Simulation summary

PET-MAD-S 1.6+D3(BJ) (machine-learned potential) run on GaAlAsSb [Pmc2_1], (100) plane strained biaxially by +1% finished: minimum optical phonon frequency ω_min at the Γ point (imaginary modes negative) = 56.88 cm-1